PbZn$_{2}$GeO$_{6}$ (R3, #146) by DFT (PBE) → unit cell volume (hexagonal axes) 343.1 Å³, number of formula units Z 3, volume per atom 11.44 Å³